crystal, space group, functional, result
ZnMoN2, "P63mc, hexagonal", r²SCAN, cell volume (8 atoms) 83.97 Å³
NaAgMgTe2, P3m1, r2SCAN+rVV10, cell volume 139.0 Å³; number of formula units Z 1
CdZn4S2Se3, "Imm2, orthorhombic", r2SCAN+rVV10, cell volume 444.7 Å³; number of formula units Z 2
TiSe5, Cmcm, r2SCAN+D3(BJ), cell volume (24 atoms) 579.3 Å³